Simulation summary

Crystal & Symmetry & Theory & Result \\
\hline
rhombohedral ruthenium metal & R$\bar{3}$m & PBEsol & volume of the conventional unit cell (hexagonal axes) 120.2 Å³; number of atoms in the cell 9 \\
monoclinic InAlO$_3$ & C2/m & MACE-MPA-0 (machine-learned potential) & unit cell volume 224.9 Å³; number of atoms in the cell 20; volume per atom 11.24 Å³ \\
triclinic LiCuGa$_2$SeS$_3$ & P1 & r2SCAN & cell volume V 159.4 Å³; number of atoms in the cell 8 \\
tetragonal Co$_2$I$_3$Cl & P4$_2$nm & r2SCAN+rVV10 & volume of the conventional unit cell 385.6 Å³; number of formula units Z 2 \\
tetragonal TlAl$_2$CAs & P4mm & rev-vdW-DF2 & volume of the conventional unit cell (Z = 1) 103.4 Å³ \\
Na6ZnGa2 & R-3m & PBE & unit cell volume (hexagonal axes) 730.1 Å³; number of atoms in the cell 27 \\
tetragonal NbZn$_2$Si & P4/mmm & optB86b-vdW & unit cell volume 58.94 Å³; number of atoms in the cell 4 \\
zinc-blende gallium(III) phosphide & - & PBE & unit-cell volume (Z = 4) 166.7 Å³; volume per atom 20.84 Å³ \\